Computed values

Compound	Space group	Case	Method	Remark	Result
P3̄m1 PtTe₂ (0001)/P3̄m1 MgAl₂C₂ (0001)	-	-	r2SCAN+rVV10	-	shortest nearest-neighbor distance across the interface 2.97 Å; interface dipole 0.53 eV
Cu₈Zn₂Si	C2/m, no. 12	-	r²SCAN	-	intraband plasma frequency 7.26 eV; root-mean-square Fermi velocity 9.48 ×10⁵ m/s; figure of merit ρ0λ 9.19 ×10⁻¹⁶ Ω m²; minimum plasma energy ħω_p 6.83 eV; ωp,max 7.47 eV; resistivity–mean free path product along the best axis 8.65 ×10⁻¹⁶ Ω m²
Sm₂ThS₅	Pnma, no. 62	absolute temperature 600 K	r²SCAN	-	frequency ω at which the normalized cumulative κL of 100 nm grains reaches 50% 39 1/cm; frequency ω at which the normalized cumulative κL of 100 nm grains reaches 90% 121 1/cm
CsLiRhF₆	P312, no. 149	-	r²SCAN	-	electron band mass 47.00 m_0
Sr₂CaAg₂	P4/mbm, no. 127	-	HISS	-	N(E) within ~0.4 eV of EF 0.571 states/eV per atom
InCr(BO₃)₂	R3̄, no. 148	-	r2SCAN+U	-	average net Bader charge per In atom 2.06 e; average net Bader charge per Cr atom 1.96 e; average net Bader charge per B atom 2.42 e; average net Bader charge per O atom -1.48 e
Y₃Re₂O₁₀	C2/m, no. 12	-	HSE06	-	size of the largest magnetic moment inside any rhenium atomic sphere 0.17 μ_B
Ti₃Rh₂Zn	P4/mmm, no. 123	-	r²SCAN	-	imaginary part of the interband dielectric function at 0.5 eV 68; imaginary part of the interband dielectric function at 0.75 eV 49; imaginary part of the interband dielectric function at 1 eV 36; imaginary part of the interband dielectric function at 1.25 eV 26; imaginary part of the interband dielectric function at 1.5 eV 24; imaginary part of the interband dielectric function at 2 eV 16
CdZnS2	Pmc21	interstitial S	HSE06	-	(2+/+) defect level above the top of the valence band 0.06 eV; (2+/+) defect level below the bottom of the conduction band 2.55 eV; (+/0) defect level above the top of the valence band 0.49 eV; (+/0) defect level below the bottom of the conduction band 2.13 eV
K₂Sb₄O₁₁	R3̄c, no. 167	-	HSE06	-	calculated energy band gap 2.49 eV
Pd₄AgSn(100)	C2/m, no. 12	16.8 Å thick	r²SCAN	-	average distance from each atom to its closest neighbor 2.768 Å; slab thickness between the outermost nuclei 15.40 Å; minimum nearest-neighbour distance 2.729 Å
GeReTeS₂	P2₁/c, no. 14	-	vdW-DF-cx	-	heat of formation -0.27 eV atom⁻¹
ε-InSe	P6̄m2, no. 187	-	rVV10	-	shear modulus (VRH average) 13.90 GPa; modulus of elasticity (Hill average) 35.83 GPa; ΔE relative to P63/mmc -2.09 meV/atom; Poisson's ratio (Voigt–Reuss–Hill average) 0.289
BaNiCuGe2	I-4m2	-	r²SCAN	-	average volume per atom 20.6 Å³ per atom
V₄O₃F₉	P1, no. 1	-	r2SCAN+U	-	hole effective mass mh* at 4° to the [11̄0] axis 2.1 m_0; hole effective mass mh* at 6° to the [110] axis 19 m_0
NaCaScF₆	P3, no. 143	-	TASK	doubtful	directional harmonic mean hole mass ⟨1/mh*⟩⁻¹ 4.807 m_0
Ca₂CmTaO₆	Pc, no. 7	-	r²SCAN	-	electron mass parallel to the b-axis 2.0 m_0; effective electron mass at 15° to the a* axis 2.3 m_0; electron effective mass at 15° from the c axis 4.7 m_0
Co₇₈Ta₁₁Mo₅C₆ amorphous alloy (at.%)	-	-	r²SCAN	a learned potential made the glass	isochoric specific heat capacity from harmonic phonons at 500 K 0.337 J/(g K); isochoric specific heat capacity from harmonic phonons at 600 K 0.340 J/(g K)
Sr₃Pd₄Sn₂As₂	P3̄m1, no. 164	-	r²SCAN	-	imaginary part of the interband dielectric function at 3 eV 11; imaginary part of the interband dielectric function at 5 eV 4.5
CaLaNiN₂	Pnma, no. 62	-	r²SCAN	the magnetic order is undecided	highest magnetic moment on any atom 0.68 μ_B; saturation magnetisation μ_0M_s 0.00 T; absolute spin polarisation at the Fermi level 0.00 %; min(E_non-FM) − EFM -2 meV per magnetic atom
C₂₆H₂₀CoN₁₀S₂	C2/m, no. 12	-	r2SCAN+rVV10	-	occupation n_1s per H atom 0.7; occupied H 1s band center relative to the valence band maximum -7.67 eV; occupation n_3p per S atom 4.4; occupied S 3p band center relative to the valence band maximum -2.39 eV
Sc₄AlGe₇	I4̄m2, no. 119	-	r²SCAN	-	electric field gradient (EFG) Vzz at aluminum nuclei -0.24 ×10²¹ V/m²; Al-site field-gradient asymmetry parameter 0.00; Al quadrupolar coupling constant CQ (absolute value) 0.867 MHz; highest zero-field quadrupole resonance frequency of the Al nuclei 0.260 MHz
Ta2NbSi6	C222	-	r²SCAN	-	total DOS at the Fermi energy calculated with SOC 0.32 per eV per atom; E_coh (SOC) 5.96 eV atom⁻¹
SrCu(SeO₃)₂	C2/c, no. 15	-	r²SCAN	-	heat of formation -1.44 eV atom⁻¹
BaAuZn₂Sn	I4mm, no. 107	-	r²SCAN	-	electric field gradient (EFG) Vzz at barium nuclei 5.51 ×10²¹ V/m²; Ba-site field-gradient asymmetry parameter 0.00; Ba quadrupolar coupling constant CQ (absolute value) 31.4 MHz; highest zero-field quadrupole resonance frequency of the Ba nuclei 15.7 MHz; electric field gradient (EFG) Vzz at zinc nuclei -0.89 ×10²¹ V/m²
P4̄3m Cu₃TaSe₄ (100)/F4̄3m BeSe (100) heterostructure	-	-	r2SCAN+rVV10 with HSE06 band edges	-	VBM of Cu₃TaSe₄ relative to BeSe -0.65 eV; CBM of Cu₃TaSe₄ relative to BeSe -1.59 eV
KAgPO4	Pna21	-	r²SCAN	-	net magnetization 0.00 μ_B/atom
NbOs on amorphous Al2O3	-	-	r2SCAN with HSE06 band edges	a learned potential made the glass; doubtful	φBp 4.049 eV
F-43m ZnTe(100) on Fm-3m PbS(100)	-	-	r2SCAN+rVV10	-	work of interfacial separation 0.629 J/m²; shortest nearest-neighbor distance across the interface 2.36 Å; interface dipole 0.858 eV
In₃Ga₂As₄Sb(112̄0)	R3m, no. 160	4.2 Å thick	HSE06	-	calculated minimum vertical band gap 2.221 eV
ordered Sc₅As₁.₅P₁.₅	P6̄2m, no. 189	-	r²SCAN	-	average net Bader charge per Sc atom 1.33 e; average net Bader charge per As atom -2.09 e; average net Bader charge per P atom -2.16 e
LiSrPdP₂	I4̄m2, no. 119	-	r²SCAN	-	R(450 nm) 32 %; R(550 nm) 33 %; R(633 nm) 30 %; R(650 nm) 29 %